DFT results

| Formula | Space group | Method | Remark | ΔH_mix relative to MgO (Fm-3m) and ZnO (Fm-3m) [meV per atom] |
|---|---|---|---|---|
| ordered Mg0.25Zn0.75O | Pm-3m | r2SCAN+rVV10 | doubtful: it includes the strain energy of another functional's geometry | -2.164 |